formula	theory	remark	VBM of the film relative to the substrate [eV]	CBM of the film relative to the substrate [eV]
I-42d AgAlSe2(101) on I-42d MgSiAs2(101), fit 2	HSE	this method missed its lab check	-0.06	0.50